Computed values

## TiTa3N4 (Pm-3m, cubic)
r²SCAN results
volume of the unit cell: 82.96 Å³
number of formula units Z: 1

## CsLaBi (I4/mmm, tetragonal)
GGA-PBE results
unit cell volume (Z = 4): 568.2 Å³

## BaAl2ZrO6 (P-3m1, trigonal)
MACE-MPA-0 (machine-learned potential) results
volume of the unit cell (10 atoms): 132.3 Å³
volume per atom: 13.23 Å³

## AgPt2BiO4 (I4/mmm, tetragonal)
GGA-PBEsol results
cell volume V: 218.5 Å³
number of formula units Z: 2
volume per atom: 13.66 Å³

## In3Ga2Al2As7 (R3m, rhombohedral)
GGA-PBEsol results
unit cell volume (hexagonal axes, Z = 3): 1053 Å³
volume per atom: 25.07 Å³

## Hg3Sn2Se5 (I4/mmm, tetragonal)
r²SCAN results
unit-cell volume (20 atoms): 498.1 Å³

## Ag2Cd2GaAsSe6 (Cm, monoclinic)
r²SCAN results
unit cell volume (Z = 2): 632.4 Å³

## ThSbCl (P4/nmm)
r²SCAN+D4 results
cell volume (Z = 2): 161.6 Å³

## cubic perovskite PbSnO3
r²SCAN results
unit-cell volume (Z = 1): 67.96 Å³

## TiTaCr (C2, monoclinic)
r²SCAN results
unit cell volume (Z = 16): 739.7 Å³

## Pt6S5Br2 (Amm2, orthorhombic)
HSE06+D3 results
unit cell volume: 516.9 Å³
number of formula units Z: 2

## Ti2Mo3Ni (P3m1, trigonal)
PET-OMAD-S (machine-learned potential) results
unit cell volume: 89.27 Å³
number of formula units Z: 1